Computed values

Q: What does MACE-MPA-0 (machine-learned potential) give for Fe2CoNi (space group Pmmm)?
A: The cell volume is 45.92 Å³ and the number of formula units Z is 1.

Task: estimate the DFT (PBEsol) result for La4Pt3AuGe8 (space group Cm).
Answer: cell volume (32 atoms) 669.6 Å³ and volume per atom 20.92 Å³

Task: estimate the PET-OMAD-S+D3(BJ) (machine-learned potential) result for AgAlSSe (space group Cc).
Answer: unit cell volume (16 atoms) 343.6 Å³

Q: What does r2SCAN meta-GGA give for Ca2UP2O10 (space group C2/m)?
A: The unit cell volume (Z = 2) is 385.9 Å³ and the volume per atom is 12.86 Å³.

Task: estimate the DFT (PBEsol) result for Ir2Au (space group Fd-3m).
Answer: volume of the unit cell 386.7 Å³, number of atoms in the cell 24 and volume per atom 16.11 Å³

Task: estimate the HISS result for Ca4TaNbN6 (space group C2).
Answer: volume of the unit cell 364.5 Å³ and number of atoms in the cell 24

Q: What does r2SCAN meta-GGA give for HfTi3Zn8 (space group P3m1)?
A: The cell volume V is 181.3 Å³, the number of formula units Z is 1 and the volume per atom is 15.11 Å³.

Task: estimate the MACE-MPA-0 (machine-learned potential) result for Au4InSb3 (space group Cmmm).
Answer: unit cell volume 382.1 Å³ and number of atoms in the cell 16

Task: estimate the r²SCAN+rVV10 result for Ge2Bi5 (space group Pmmn).
Answer: unit cell volume 1774 Å³, number of atoms in the cell 56 and volume per atom 31.68 Å³

Task: estimate the r²SCAN+SOC result for Hg6Cu (space group R-3m).
Answer: volume of the unit cell (hexagonal axes, 21 atoms) 474.1 Å³

Q: What does r2SCAN meta-GGA give for BaHfAl (space group Pmmn)?
A: The unit cell volume (Z = 16) is 1651 Å³.

Task: estimate the DFT (PBE) result for wurtzite CdTe.
Answer: conventional cell volume 145.0 Å³, number of formula units Z 2 and volume per atom 36.26 Å³

Q: What does r2SCAN meta-GGA give for V7Cr3B16 (space group Pmm2)?
A: The cell volume V (Z = 1) is 207.7 Å³ and the volume per atom is 7.990 Å³.

Q: What does r²SCAN+SOC give for fergusonite LuTaO4 (space group C2/c)?
A: The unit-cell volume is 283.6 Å³ and the number of atoms in the cell is 24.

Task: estimate the r2SCAN meta-GGA result for Sr2InGa3 (space group Fmmm).
Answer: volume of the conventional unit cell 1320 Å³ and number of formula units Z 8

Task: estimate the PET-OMat-S (machine-learned potential) result for Ga3AlN2P2 (space group Cmm2).
Answer: cell volume V 251.7 Å³ and number of formula units Z 2

Q: What does r2SCAN meta-GGA give for Mn6RuSn (space group Fm-3m)?
A: The unit-cell volume (32 atoms) is 485.4 Å³ and the volume per atom is 15.17 Å³.

Task: estimate the r2SCAN meta-GGA result for Ge-II.
Answer: unit cell volume 74.33 Å³ and number of atoms in the cell 4

Q: What does DFT (PBE) give for La2PbHfO6 (space group R-3)?
A: The cell volume (hexagonal axes) is 498.0 Å³ and the number of atoms in the cell is 30.

Task: estimate the r²SCAN+rVV10 result for Ti3Al2N2 (space group R-3m).
Answer: unit cell volume (hexagonal axes, 21 atoms) 264.8 Å³

Q: What does r²SCAN+D3(BJ) give for CdFCl (space group R-3m)?
A: The cell volume (hexagonal axes, Z = 6) is 339.4 Å³.

Q: What does rVV10 give for Rb2K2ZnBi2 (space group R-3m)?
A: The cell volume V (hexagonal axes, Z = 3) is 966.1 Å³.

Q: What does r²SCAN0 give for LiBaAlF6 (space group F-43m)?
A: The unit cell volume is 466.9 Å³ and the number of atoms in the cell is 36.

Task: estimate the DFT (PBEsol) result for ScHfN2 (space group P4/mmm).
Answer: unit cell volume (Z = 1) 44.84 Å³ and volume per atom 11.21 Å³